[r²SCAN + SOC] CaP2 [#14], mobile holes (h⁺) (remark: The undoped crystal's own electrons and holes change the coefficient by 10 μV/K or more up to 10¹⁸ per cm³ at 900 K, and the second set's often at heavier doping and lower temperature too. Those values hang on the gap, and on giving electrons and holes the same relaxation time. r2SCAN usually makes a gap too narrow. HSE06 gives these bands a gap of 1.52 eV): thermopower at 300 K for a doping level of 1e+18 cm⁻³ = 479 μV/K, thermopower at 300 K for a doping level of 1e+19 cm⁻³ = 284 μV/K, thermopower at 300 K for a doping level of 1e+20 cm⁻³ = 110 μV/K, thermopower at 300 K for a doping level of 1e+21 cm⁻³ = 33 μV/K
[r²SCAN + SOC] CdP2 [#33], mobile holes (h⁺): thermopower at 300 K for a doping level of 1e+18 cm⁻³ = 510 μV/K, thermopower at 300 K for a doping level of 1e+19 cm⁻³ = 316 μV/K, thermopower at 300 K for a doping level of 1e+20 cm⁻³ = 153 μV/K, thermopower at 300 K for a doping level of 1e+21 cm⁻³ = 85 μV/K
[HSE06 + SOC] NaScCl4 [#60], mobile holes (h⁺) (remark: The holes are so heavy that they may hop rather than move in bands, which the calculation assumes): thermopower at 300 K for a doping level of 1e+18 cm⁻³ = 673 μV/K, thermopower at 300 K for a doping level of 1e+19 cm⁻³ = 475 μV/K, thermopower at 300 K for a doping level of 1e+20 cm⁻³ = 282 μV/K, thermopower at 300 K for a doping level of 1e+21 cm⁻³ = 125 μV/K
[r²SCAN + SOC] Na2AuAs [#63], mobile holes (h⁺) (remark: The undoped crystal's own electrons and holes change the coefficient by 10 μV/K or more up to 10¹⁹ per cm³ at 600 K and up to 10¹⁹ at 900 K, and the second set's often at heavier doping and lower temperature too. Those values, of which some even have their sign reversed, hang on the gap, and on giving electrons and holes the same relaxation time. r2SCAN usually makes a gap too narrow. HSE06 gives these bands a gap of 0.69 eV): thermopower at 300 K for a doping level of 1e+18 cm⁻³ = 549 μV/K, thermopower at 300 K for a doping level of 1e+19 cm⁻³ = 352 μV/K, thermopower at 300 K for a doping level of 1e+20 cm⁻³ = 165 μV/K, thermopower at 300 K for a doping level of 1e+21 cm⁻³ = 31 μV/K
[r²SCAN + SOC] ordered Ge0.4375Si0.5625 [#6], conduction-band electrons (remark: The undoped crystal's own electrons and holes change the coefficient by 10 μV/K or more up to 10¹⁸ per cm³ at 600 K and up to 10¹⁹ at 900 K, and the second set's often at heavier doping and lower temperature too. Those values hang on the gap, and on giving electrons and holes the same relaxation time. r2SCAN usually makes a gap too narrow. HSE06 gives these bands a gap of 0.95 eV): thermopower at 300 K for a doping level of 1e+18 cm⁻³ = -465 μV/K, thermopower at 300 K for a doping level of 1e+19 cm⁻³ = -273 μV/K, thermopower at 300 K for a doping level of 1e+20 cm⁻³ = -111 μV/K, thermopower at 300 K for a doping level of 1e+21 cm⁻³ = -41 μV/K
[r²SCAN + SOC] BaSrYNbO6 [#2], mobile holes (h⁺): thermopower at 300 K for a doping level of 1e+18 cm⁻³ = 792 μV/K, thermopower at 300 K for a doping level of 1e+19 cm⁻³ = 594 μV/K, thermopower at 300 K for a doping level of 1e+20 cm⁻³ = 396 μV/K, thermopower at 300 K for a doping level of 1e+21 cm⁻³ = 202 μV/K
[HSE06 + SOC] GeSeS [#25], conduction-band electrons: thermopower at 300 K for a doping level of 1e+18 cm⁻³ = -351 μV/K, thermopower at 300 K for a doping level of 1e+19 cm⁻³ = -174 μV/K, thermopower at 300 K for a doping level of 1e+20 cm⁻³ = -73 μV/K, thermopower at 300 K for a doping level of 1e+21 cm⁻³ = -30 μV/K
[HSE06 + SOC] MoSeS [#187], mobile holes (h⁺): thermopower at 300 K for a doping level of 1e+18 cm⁻³ = 540 μV/K, thermopower at 300 K for a doping level of 1e+19 cm⁻³ = 343 μV/K, thermopower at 300 K for a doping level of 1e+20 cm⁻³ = 153 μV/K, thermopower at 300 K for a doping level of 1e+21 cm⁻³ = 37 μV/K
[r²SCAN + SOC] Na3LiP2O7 [#20], conduction-band electrons: thermopower at 300 K for a doping level of 1e+18 cm⁻³ = -411 μV/K, thermopower at 300 K for a doping level of 1e+19 cm⁻³ = -219 μV/K, thermopower at 300 K for a doping level of 1e+20 cm⁻³ = -67 μV/K
[r²SCAN + SOC] Ag2AsPSe4 [#1], mobile holes (h⁺): thermopower at 300 K for a doping level of 1e+18 cm⁻³ = 643 μV/K, thermopower at 300 K for a doping level of 1e+19 cm⁻³ = 446 μV/K, thermopower at 300 K for a doping level of 1e+20 cm⁻³ = 256 μV/K, thermopower at 300 K for a doping level of 1e+21 cm⁻³ = 97 μV/K
[r²SCAN + SOC] La(CN2)F [Cmcm], holes: thermopower at 300 K for a doping level of 1e+18 cm⁻³ = 496 μV/K, thermopower at 300 K for a doping level of 1e+19 cm⁻³ = 300 μV/K, thermopower at 300 K for a doping level of 1e+20 cm⁻³ = 126 μV/K, thermopower at 300 K for a doping level of 1e+21 cm⁻³ = 35 μV/K
[HSE06 + SOC] Li2SiF6 [#150], conduction-band electrons: thermopower at 300 K for a doping level of 1e+18 cm⁻³ = -439 μV/K, thermopower at 300 K for a doping level of 1e+19 cm⁻³ = -246 μV/K, thermopower at 300 K for a doping level of 1e+20 cm⁻³ = -87 μV/K
[r²SCAN + SOC] YBiO3 [Pnma], electrons: thermopower at 300 K for a doping level of 1e+18 cm⁻³ = -680 μV/K, thermopower at 300 K for a doping level of 1e+19 cm⁻³ = -482 μV/K, thermopower at 300 K for a doping level of 1e+20 cm⁻³ = -288 μV/K, thermopower at 300 K for a doping level of 1e+21 cm⁻³ = -111 μV/K
[HSE06 + SOC] Mg2ZnO3 [#36], conduction-band electrons: thermopower at 300 K for a doping level of 1e+18 cm⁻³ = -356 μV/K, thermopower at 300 K for a doping level of 1e+19 cm⁻³ = -171 μV/K, thermopower at 300 K for a doping level of 1e+20 cm⁻³ = -49 μV/K
[HSE06 + SOC] CaGa2P2 [#194], mobile holes (h⁺): thermopower at 300 K for a doping level of 1e+18 cm⁻³ = 312 μV/K, thermopower at 300 K for a doping level of 1e+19 cm⁻³ = 136 μV/K, thermopower at 300 K for a doping level of 1e+20 cm⁻³ = 38 μV/K
[r²SCAN + SOC] Cd3O2S [#9], conduction-band electrons (remark: The undoped crystal's own electrons and holes change the coefficient by 10 μV/K or more up to 10¹⁸ per cm³ at 600 K and up to 10¹⁸ at 900 K, and the second set's often at heavier doping and lower temperature too. Those values hang on the gap, and on giving electrons and holes the same relaxation time. r2SCAN usually makes a gap too narrow. HSE06 gives these bands a gap of 1.14 eV): thermopower at 300 K for a doping level of 1e+18 cm⁻³ = -198 μV/K, thermopower at 300 K for a doping level of 1e+19 cm⁻³ = -69 μV/K, thermopower at 300 K for a doping level of 1e+20 cm⁻³ = -24 μV/K